DFT results

RbK3Te2 [P-4m2]
functional: r2SCAN+rVV10
V/N: 46.2 A^3/atom

Nb0.25Mo0.75Pt [Pmma], random alloy
functional: r²SCAN
heat of formation: -0.45 eV atom⁻¹

Ca5MnSe6 [C2/m]
functional: r2SCAN+rVV10
bulk/shear modulus ratio: 1.55
longitudinal wave velocity: 5.08 km s⁻¹
transverse speed of sound: 2.99 km s⁻¹
Debye velocity: 3.32 km s⁻¹
Debye temperature TD: 339 K
minimal lattice thermal conductivity (k_min): 0.72 W/m-K

TbCr2Si2 [I4/mmm]
functional: r²SCAN
main component Vzz of the EFG tensor at Cr: 1.94 ×10²¹ V/m²
quadrupole asymmetry parameter for chromium: 0.00
absolute value of eQV_zz/h at the chromium nucleus: 7.02 MHz
highest-frequency Cr NQR line: 3.51 MHz
main component Vzz of the EFG tensor at Si: 1.94 ×10²¹ V/m²
quadrupole asymmetry parameter for silicon: 0.00

Na2InGaTe4 [I-42m]
functional: r2SCAN+rVV10
V/N: 29.6 A^3/atom

AgCuPtO4 [Imma]
functional: r2SCAN+U
DOS(EF) (with SOC): 0.31 per eV per atom

Li2C5O5·2H2O [C2/c]
functional: r2SCAN+rVV10
main component Vzz of the EFG tensor at Li: 0.047 ×10²¹ V/m²
quadrupole asymmetry parameter for lithium: 0.62
absolute value of eQV_zz/h at the lithium nucleus: 0.045 MHz
highest-frequency Li NQR line: 0.024 MHz

Ba2LaFe3O8 [P4/mmm]
functional: r²SCAN
density: 6.28 g/cm3
decomposition energy (negative if stable): 1 meV per atom
crystal binding energy relative to isolated atoms: 5.71 eV atom⁻¹

KAgC2 [P4/mmm], (110)-plane biaxial strain: -2.25%
functional: LDA
strain energy: 16.07 meV per atom
⟨σ∥⟩ (tension positive): -5.393 GPa

MgGa2TeSe3 [P1]
functional: r2SCAN+rVV10
C45: -0.7 GPa
C46: -0.7 GPa
C56: 1.1 GPa

CaReO3 [Imm2]
functional: r²SCAN
minimum Re–O interatomic distance: 1.80 Å
minimum Ca–O interatomic distance: 2.38 Å

Er2MoO6 [P2/c], temperature: 300
functional: Boltzmann equation in the hybrid HSE06
Tr(κph)/3 at 300 K at the HSE06 level: 3.78 W/m-K
HSE06-BTE phonon thermal conductivity at 300 K, minimised over all directions: 3.22 W/m-K
lattice thermal conductivity anisotropy ratio κ_max/κ_min at 300 K (BTE, HSE06): 1.40
mean fractional phonon linewidth ⟨Γ/ω⟩ at T = 300 K from HSE06: 2.4 %
off-diagonal share of the lattice thermal conductivity at 300 K in an HSE06 BTE calculation: 13.80 %